[r2SCAN+rVV10] Sb2Si3S6 [P-1]: unit cell volume (44 atoms) = 1122 Å³, volume per atom = 25.50 Å³
[GGA-PBEsol] Mo3Cr [Pm-3n]: unit cell volume (8 atoms) = 116.2 Å³, volume per atom = 14.53 Å³
[HSEsol] CdAlBTe4 [I-4]: unit cell volume (14 atoms) = 386.8 Å³, volume per atom = 27.63 Å³
[GGA-PBEsol] Mg2In2O5 [R3m]: unit cell volume (hexagonal axes) = 349.7 Å³, number of atoms in the cell = 27
[r²SCAN] Hf3InN [Pm-3m]: unit cell volume = 87.77 Å³, number of formula units Z = 1
[GGA-PBEsol] trigonal Te: unit cell volume (3 atoms) = 96.01 Å³
[SevenNet-l3i5 (machine-learned potential)] KZnSO4F [C2/c]: unit cell volume (Z = 4) = 443.1 Å³
[GGA-PBEsol] MnP-type PtSi: unit cell volume = 119.1 Å³, number of atoms in the cell = 8
[r²SCAN] Cd2Zn3S2Te3 [R3m]: unit cell volume (hexagonal axes) = 818.2 Å³, number of formula units Z = 3
[r²SCAN] BaAlF5 [P212121]: unit cell volume (Z = 4) = 375.2 Å³
[GGA-PBEsol] Ho3Y [P63/mmc]: unit cell volume (8 atoms) = 240.6 Å³
[HSE] YCu3O3 [P2/c]: unit cell volume = 589.7 Å³, number of atoms in the cell = 42
[r2SCAN+rVV10] Na2CuSnSe4 [I-4]: unit cell volume (Z = 2) = 406.9 Å³
[r²SCAN] Mn4Co3 [I4/mmm]: unit cell volume (Z = 2) = 166.6 Å³
[r2SCAN+rVV10] NbTeI3 [P2/c]: unit cell volume (Z = 4) = 714.4 Å³, volume per atom = 35.72 Å³
[r²SCAN] LiSbF6 [R-3]: unit cell volume (hexagonal axes, 24 atoms) = 305.0 Å³
[r²SCAN] La5InS8 [I-4]: unit cell volume = 686.0 Å³, number of formula units Z = 2
[HISS] AgCuHgSiS4 [I-4]: unit cell volume = 331.3 Å³, number of formula units Z = 2, volume per atom = 20.71 Å³
[r²SCAN] YZnAlC2 [P3m1]: unit cell volume (5 atoms) = 64.35 Å³
[r2SCAN+SOC] Ta5Mo [P4/mmm]: unit cell volume = 105.4 Å³, number of formula units Z = 1, volume per atom = 17.57 Å³
[GGA-PBEsol] SrBaNH [R3m]: unit cell volume (hexagonal axes, 12 atoms) = 252.8 Å³
[r²SCAN] HfAs2 [Pnma]: unit cell volume (12 atoms) = 224.7 Å³
[r²SCAN] Ga5AlN4P2 [P3m1]: unit cell volume (12 atoms) = 166.8 Å³, volume per atom = 13.90 Å³
[MACE-MPA-0 (machine-learned potential)] Sc6RuSe2 [P-62m]: unit cell volume (Z = 1) = 180.5 Å³